Calculated properties

compound; symmetry; case; functional; result
ordered Mg0.8Cd0.2Se; P3m1; Cu-for-Mg substitution (Cu_Mg); the study of a defect (r2SCAN+rVV10, along one configuration coordinate); "defect luminescence FWHM at 300 K 0.22 eV; defect electron-phonon coupling strength (Huang-Rhys S) 5.2"
antifluorite Mg2Ge; -; F at an interstitial site (F_i); r2SCAN; "relaxation volume of one F interstitial 4.9 Å^3; F-induced change in net cell magnetic moment (one atom added) 0.00 μ_B"
TiV4Mn5; P4/mmm; -; r2SCAN + SOC; spin-only saturation magnetization μ₀M_s 0.13 T
La2Pd3PtGa4; P-4m2; -; r2SCAN; "ħω_p (intraband, unscreened) 4.35 eV; lowest principal unscreened plasma frequency 2.93 eV; ħω of the lowest plasmon 12.57 eV; Q_LSP (−ε′/ε″) at 633 nm 0.49; solar energy absorption of an opaque layer 35 %; luminous transmittance of a 10 nm thick film 35 %"
YPdGe3; P2/m; -; r2SCAN; "interband ε2 at 3 eV 16; interband ε2 at 5 eV 8.5"
SrCa3O4; Pm-3m; -; DD-r2SCANH with spin-orbit coupling; calculated band gap 6.38 eV
Na2SrOsO6; P2_1/c; -; r2SCAN; "energy above the hull (EAH) 24 meV atom⁻¹; cohesive energy per atom 4.68 eV atom⁻¹; density ρ 5.17 g/cm³; energy of formation including the spin-orbit interaction -1.765 eV atom⁻¹"
PrFe4B4; P42/n; -; r2SCAN; "PDOS(EF) of praseodymium 5d orbitals per eV per atom of Pr 0.35; PDOS(EF) of iron 3d orbitals per eV per atom of Fe 0.75; PDOS(EF) of boron 2p orbitals per eV per atom of B 0.086"